Computed values

compound, space group, theory, remark, result
Cd2InPt, P4/mmm, r²SCAN, -, unit-cell volume (Z = 1) 76.11 Å³
GePt10Si, P-1, r²SCAN, "doubtful: the cells may differ in a second way, such as a distortion that only some of them made, so their differences needn't come from the stated change", volume of the conventional unit cell 185.0 Å³; number of formula units Z 1; volume per atom 15.42 Å³
HfZrTiN3, Cm, PBEsol, -, conventional cell volume (Z = 2) 130.2 Å³
N4SiSn2, Imma, PET-OMAD-S+D3(BJ) (machine-learned potential), -, cell volume V 315.7 Å³; number of atoms in the cell 28
As4HgMgPb2, I-4, r²SCAN, -, unit cell volume 474.7 Å³; number of atoms in the cell 16; volume per atom 29.67 Å³
La2O6W, R-3, PBE, -, volume of the unit cell (hexagonal axes) 556.0 Å³; number of formula units Z 3; volume per atom 20.59 Å³
Ac2CoN2, I4/mmm, PBEsol, -, unit cell volume (Z = 2) 183.7 Å³
CsMnO4V, R-3m, r2SCAN+U, -, unit cell volume (hexagonal axes) 829.5 Å³; number of atoms in the cell 42
C4Ta3Ti, Cmmm, r²SCAN, -, volume of the unit cell (16 atoms) 174.1 Å³
Br6KNa2Y, R3, r2SCAN+rVV10, -, cell volume (hexagonal axes) 964.5 Å³; number of formula units Z 3
Ta2TiMo9, Immm, HSEsol, -, conventional cell volume 371.3 Å³; number of atoms in the cell 24
CoFe2Mo, P4/mmm, r²SCAN, doubtful, unit-cell volume (Z = 1) 48.44 Å³; volume per atom 12.11 Å³
GeK2S2Te, C2/m, r2SCAN+rVV10, -, cell volume (Z = 4) 734.4 Å³; volume per atom 30.60 Å³
Cu2GeSe3TeZn, Amm2, r²SCAN, -, cell volume V (Z = 4) 740.2 Å³
B2BaC5, C2, PBEsol, -, volume of the unit cell (32 atoms) 421.4 Å³
BaNa2SiS3Se, P1, MACE-MPA-0 (machine-learned potential), -, conventional cell volume 207.3 Å³; number of formula units Z 1